Calculated properties

Calculations on tantalum niobium nitride (TaNbN2) in No. 8 with MACE-MPA-0 (machine-learned potential) yield a unit cell volume (32 atoms) of 349.3 Å³. With HSE, we obtain for AuAg intermetallic in No. 166 a unit cell volume (hexagonal axes, 6 atoms) of 105.7 Å³. Calculations on lithium radium silver arsenide (LiRaAgAs2) in No. 119 with PET-MAD-S 1.6 (machine-learned potential) yield a unit cell volume (Z = 2) of 239.4 Å³ and a volume per atom of 23.94 Å³. With BEEF-vdW, we obtain for platinum monosulfide (PtS) in No. 131 a unit cell volume (4 atoms) of 77.17 Å³ and a volume per atom of 19.29 Å³.